Simulation summary

Calculations on C on O's site next to a vacancy of O in alpha-quartz SiO2 (space group P3221) with PBE0 (remark: C_O–v_O(+1) has rearranged away from the named sites; C_O–v_O(0) has rearranged away from the named sites) yield a transition level above valence band (+1/0) of 4.12 eV.

With r2SCAN+rVV10, we obtain for CoNi₁₂Cu₃ (space group P4/mmm) a formation energy of 0.04 eV per atom.

Calculations on Ra₂GdAg₅S₆ (space group C2/m) with DFT (r2SCAN) yield an electron density of states mass of 0.94 m_e, an effective density of conduction states at 300 K of 2.3e+19 per cm³, a distance to the next conduction band of its spin of 0.24 eV, a hole mass of 1.0 m_e, a hole density of states mass of 1.1 m_e and an effective density of valence states at 300 K of 2.9e+19 per cm³.

With r2SCAN+rVV10, we obtain for V₂Te₃ (space group C2/m) an elastic constant (C46) of 2.3 GPa.